Computed values

| compound | symmetry | system | theory | result |
|---|---|---|---|---|
| Cs2Li2TiO4 | P-1, #2 | temperature: 300 | r2SCAN | lattice thermal conductivity in its best direction at 300 K by the Boltzmann equation in r2SCAN 1.18 W/(m K); mean lattice thermal conductivity with one isotope of each element at 300 K by the Boltzmann equation in r2SCAN 1.03 W/(m K); share of the heat-carrying phonons' scattering that is by four-phonon collisions at 300 K by the Boltzmann equation in r2SCAN 14.0 %; free path beyond which half of the heat is carried at 300 K by the Boltzmann equation in r2SCAN 13.7 nm; lattice thermal conductivity along a at 300 K by the Boltzmann equation in r2SCAN 1.16 W/(m K); lattice thermal conductivity along b at 300 K by the Boltzmann equation in r2SCAN 1.12 W/(m K) |
| Cs3TaTe4 | Pnma, #62 | temperature: 300 | r2SCAN+rVV10 | lattice thermal conductivity in its best direction at 300 K by the Boltzmann equation in r2SCAN 0.18 W/(m K); mean lattice thermal conductivity with one isotope of each element at 300 K by the Boltzmann equation in r2SCAN 0.17 W/(m K); share of the heat-carrying phonons' scattering that is by four-phonon collisions at 300 K by the Boltzmann equation in r2SCAN 25.0 %; free path beyond which half of the heat is carried at 300 K by the Boltzmann equation in r2SCAN 2.5 nm; lattice thermal conductivity along a at 300 K by the Boltzmann equation in r2SCAN 0.15 W/(m K); lattice thermal conductivity along b at 300 K by the Boltzmann equation in r2SCAN 0.18 W/(m K) |
| tetragonal PbTiO3 | - | - | r2SCAN | lattice thermal conductivity in its best direction at 300 K by the Boltzmann equation in r2SCAN 6.66 W/(m K) |
| K2PbIn2O6 | C2/m, #12 | - | r2SCAN | lattice thermal conductivity in its best direction at 300 K by the Boltzmann equation in r2SCAN 6.07 W/(m K) |
| ordered Na2SnSbI0.5Br0.5 | R3m, #160 | temperature: 300 | r2SCAN+rVV10 | lattice thermal conductivity in its best direction at 300 K by the Boltzmann equation in r2SCAN 1.18 W/(m K); mean lattice thermal conductivity with one isotope of each element at 300 K by the Boltzmann equation in r2SCAN 0.99 W/(m K); share of the heat-carrying phonons' scattering that is by four-phonon collisions at 300 K by the Boltzmann equation in r2SCAN 19.0 %; free path beyond which half of the heat is carried at 300 K by the Boltzmann equation in r2SCAN 10.1 nm; lattice thermal conductivity along a at 300 K by the Boltzmann equation in r2SCAN 1.18 W/(m K); lattice thermal conductivity along b at 300 K by the Boltzmann equation in r2SCAN 1.18 W/(m K) |